Compound & Symmetry & Functional & States at the Fermi level [per eV per atom] \\
\hline
calcium plutonium sulfide Ca$_3$PuS$_4$ & P4/mmm & r²SCAN & 0.20 \\
cobalt rhodium tantalum selenide Co$_2$RhTa$_4$Se$_{12}$ & C2/m & r2SCAN+rVV10 & 0.15 \\
intermetallic CaRhPdSn$_2$ & P4/nmm & r²SCAN & 0.36 \\
La$_4$SbAsTe$_2$ & P2/m & r2SCAN+rVV10 & 0.44 \\
intermetallic YPt$_2$GaAl & I-4m2 & r²SCAN & 0.51 \\
intermetallic Cu$_6$Zn$_3$Ga & P2$_1$/m & r²SCAN & 0.26 \\
intermetallic YZrIn$_6$ & P4/mmm & r²SCAN & 0.35 \\
barium gold nitride Ba$_8$Au$_3$N & C222 & r²SCAN & 0.66 \\